{"formula": "orthorhombic ordered Cd0.25Zn0.75Se", "sg": "Amm2", "xc": "r2SCAN+rVV10", "remark": "without LO-TO splitting", "maximum zone-center phonon frequency (no LO-TO splitting) [cm^-1]": 219}